YbMnSi (Pnma) by r2SCAN meta-GGA -> ρλ along the worst axis 62.4 ×10⁻¹⁶ Ω m²
Pd8AuGe2 (Immm) by r2SCAN meta-GGA -> ρλ along the worst axis 17.0 ×10⁻¹⁶ Ω m²
ScMg3Pd2 (Pmc2_1) by r2SCAN meta-GGA -> ρλ along the worst axis 18.1 ×10⁻¹⁶ Ω m²
Nb14AlSn (P4/mmm) by r2SCAN meta-GGA -> ρλ along the worst axis 10.2 ×10⁻¹⁶ Ω m²
BiCu6S6 (Cm) by r2SCAN meta-GGA -> ρλ along the worst axis 63.9 ×10⁻¹⁶ Ω m²
ZrIn3 (I4/mmm) by r2SCAN meta-GGA -> ρλ along the worst axis 40.7 ×10⁻¹⁶ Ω m²
La5RhGa2 (Pbam) by r2SCAN meta-GGA -> ρλ along the worst axis 34.5 ×10⁻¹⁶ Ω m²
BaAu2Bi2 (P2_1/m) by r2SCAN+rVV10 -> ρλ along the worst axis 89.1 ×10⁻¹⁶ Ω m²
Y3Ag (P4/mmm) by r2SCAN meta-GGA -> ρλ along the worst axis 37.7 ×10⁻¹⁶ Ω m², spin polarization P of the electric current -20 %
Cu4AgAu5 (P4/mmm) by r2SCAN meta-GGA -> ρλ along the worst axis 10.9 ×10⁻¹⁶ Ω m²
Ta4NbW5 (P4/mmm) by r2SCAN meta-GGA -> ρλ along the worst axis 7.78 ×10⁻¹⁶ Ω m²
Mg3Cu4Al2 (C2/m) by r2SCAN meta-GGA -> ρλ along the worst axis 18.6 ×10⁻¹⁶ Ω m²